formula	space group	system	method	remark	result
(1 0 1)-oriented Zr2Sb surface	I4/mmm, no. 139	top layer half a plane of Zr, then Zr and Sb	r2SCAN	-	E_vac − EF 3.17 eV
In2Ca3Br8	C2/m, no. 12	-	r²SCAN+rVV10	-	energy above hull (E_hull) 40 meV/atom; crystal binding energy relative to isolated atoms 3.61 eV/atom; density 3.52 g/cm³
C14H14FeO7	P2_1, no. 4	-	r²SCAN+rVV10	-	formation energy from the elements -0.38 eV/atom
Fe2AgIO6	R3, no. 146	-	PBEsol	-	formation energy from the elements -0.75 eV/atom
Sn3Tl2S6	C2/m, no. 12	-	r²SCAN+rVV10	-	computed electronic band gap Eg with SOC included 0.00 eV
GaInNAs	Pmm2, no. 25	-	optPBE-vdW	-	density of electronic states g(E) within roughly 0.4 eV on either side of the Fermi level 0.177 states/eV per atom
Cu2Y2Te	P-6m2, no. 187	-	PBEsol + spin-orbit coupling	-	λ 0.39; Σλ_ν/λ for the three lowest phonon branches (ν = 1–3) 40 %; superconducting Tc 0.17 K; Tc (anisotropic) 0.22 K; Tc^McMillan 0.20 K; Allen-Dynes superconducting critical temperature 0.21 K
CaSc2O4	Cmcm	holes	r²SCAN + spin-orbit coupling	-	peak relaxation-time-normalized power factor at 300 K 11 ×10¹⁰ W/(m K² s); peak relaxation-time-normalized power factor at 600 K 23 ×10¹⁰ W/(m K² s); peak relaxation-time-normalized power factor at 900 K 34 ×10¹⁰ W/(m K² s)
FeSrF5	C2/c, no. 15	-	r²SCAN+U	-	magnetic moment 0.00 Bohr magnetons per atom
(1 0 1)-oriented Mg4CaBa5 surface	P4/mmm, no. 123	12.6 Å film	BEEF-vdW	doubtful: it includes the strain energy of another functional's geometry	E_surf 0.51 J m-2
IrMoNbTi	F-43m, no. 216	-	r2SCAN	-	atomic volume 15.7 Å^3/atom
Ba3ZnNb2O9	P-3m1	K on Ba's site, site 2d at 1/3 2/3 0.34	r²SCAN with HSE06 band edges	-	unpaired-spin count for q = +1 0.00; unpaired-spin count for q = 0 1; unpaired-spin count for q = -1 0.00
Cr2Ag2SiS6	C2/m, no. 12	-	r²SCAN shifted to the HSE06 gap	-	c-axis refractive index at 589 nm 2.79; index of refraction along b at a wavelength of 589 nm 2.96; refractive index at 589 nm normal to the bc plane 2.96
H3BO3	P3_2, no. 145	-	r²SCAN+rVV10	-	H–O nearest-neighbor distance 0.99 Å; B–O nearest-neighbor distance 1.37 Å
TiAgTeO6	C2/c, no. 15	-	r2SCAN	-	ω_max 726 cm⁻¹; ωLO,max at Γ 714 cm⁻¹; phonon band center 378 cm⁻¹; TD derived from the average phonon frequency 724 K; max. phononic bandgap width 32 cm⁻¹; zero-point vibrational energy (ZPVE) 70.2 meV/atom
Au4HfSc	C2/m, no. 12	-	HSE12s	-	computed E_gap 0.00 eV
Cr2ScMnSe6	R3, no. 146	-	r2SCAN	-	stiffness coefficient c11 111 GPa; stiffness coefficient c12 50.4 GPa; stiffness coefficient c13 56.8 GPa; stiffness coefficient c33 111 GPa; stiffness coefficient c44 33.6 GPa; stiffness coefficient c14 -6.1 GPa
K3Ta2BiO9	P-3m1	+2.25% biaxial strain in the (0001) plane, other dimensions held	HSE06	-	computed lowest direct band-gap energy E_dir 2.870 eV; ⟨σ∥⟩ (tension positive) 8.685 GPa
PtNd2BaO5	P4/mbm, no. 127	at 300 K	r2SCAN	-	lattice thermal conductivity (κl) along [100] 2.8 W/mK; b-direction phonon thermal conductivity kph 2.8 W/mK; κL along c 3.3 W/mK
La6Mg3N	R-3m	-	r2SCAN	-	lanthanum 5d density of states at the Fermi energy per eV per lanthanum atom 1.07; lanthanum 4f density of states at the Fermi energy per eV per lanthanum atom 0.099; nitrogen 2p density of states at the Fermi energy per eV per nitrogen atom 0.090
NaCsS	R-3m, no. 166	-	mBEEF	-	effective mass of electrons 0.43 m_e
AlHg2CuTe4	Pmn2_1, no. 31	holes in the valence band	r²SCAN + spin-orbit coupling	The undoped crystal's own electrons and holes change the coefficient by 10 μV/K or more up to 10¹⁸ per cm³ at 600 K and up to 10¹⁹ at 900 K, and the second set's often at heavier doping and lower temperature too. Those values, of which some even have their sign reversed, hang on the gap, and on giving electrons and holes the same relaxation time. r2SCAN usually makes a gap too narrow. HSE06 gives these bands a gap of 0.80 eV	peak relaxation-time-normalized power factor at 600 K 13 ×10¹⁰ W/(m K² s); peak relaxation-time-normalized power factor at 900 K 21 ×10¹⁰ W/(m K² s)
ScCrS3	R-3	-	r2SCAN	-	Cr–S nearest-neighbor distance 2.42 Å; Sc–S nearest-neighbor distance 2.55 Å
Gd2CaO4	Pnma, no. 62	at 300 K	r2SCAN	-	κL along a in a single 100 nm grain 1.6 W/mK; phonon thermal conductivity in the b direction inside one 100 nm grain 3.4 W/mK; phonon thermal conductivity in the c direction inside one 100 nm grain 1.4 W/mK